Simulation summary

r2SCAN gives the (10-13) surface of TmAl2Ge2 in P63/mmc a surface energy per unit area of 0.9 J/m2.

PBEsol predicts that SnCdCs2Br6 in #225 has an elastic constant C44 of 7.22 GPa, a Poisson's ratio ν_H in the Hill approximation of 0.322, a longitudinal sound speed in the polycrystalline material of 2.971 km s⁻¹, a transverse sound velocity v_t of the polycrystalline aggregate of 1.524 km s⁻¹ and a Debye temperature derived from elastic moduli of 154.5 K.

r2SCAN gives GaRu2B2 in #139 an elastic constant C11 of 464 GPa, an elastic constant C12 of 103 GPa, an elastic constant C13 of 182 GPa, an elastic constant C33 of 441 GPa, an elastic constant C44 of 136 GPa and an elastic constant C66 of 115 GPa.

r2SCAN+rVV10 predicts that a film of R-3m calcium cyanamide (01-12) on Pa-3 zinc diselenide (110) has an interfacial work of separation of 0.50 J/m2, a minimum atom–atom distance between film and substrate of 2.06 Å and a dipole-induced potential shift at the interface of -0.79 eV.

r2SCAN gives NiRh2ZnC in P4/mmm an average Bader charge of Ni of 0.35 e, an average Bader charge of Rh of -0.01 e, an average Bader charge of Zn of 0.52 e and an average Bader charge of C of -0.84 e.

PBEsol gives VCsSe3 in #20 a bulk modulus K of 21 GPa.

r2SCAN+rVV10 predicts that a film of P-4m2 InGaAs2(100) [zincblende (110)] on P4_2/mnm magnesium fluoride (110) has an interfacial work of separation of 0.31 J/m2, a minimum atom–atom distance between film and substrate of 2.41 Å and a dipole-induced potential shift at the interface of 0.05 eV.

r2SCAN predicts that BaRh2Cd in R-3m (remark: doubtful) has a Fermi-surface average of v_F of 2.832 10⁵ m/s.